When Y3O4I in #123 is calculated with MACE-MPA-0 (machine-learned potential), the unit-cell volume is 146.9 Å³ and the number of formula units Z is 1.
When ordered Mg0.5Zn0.5O in #187 is calculated with GGA-PBE, the unit-cell volume is 46.31 Å³ and the number of atoms in the cell is 4.
When anti-CdI2-type Ag2O is calculated with r²SCAN+rVV10, the unit-cell volume is 41.79 Å³, the number of atoms in the cell is 3 and the volume per atom is 13.93 Å³.
We ran LDA on Ca2Au5Al2 in #123 and found that its unit-cell volume (9 atoms) is 171.5 Å³.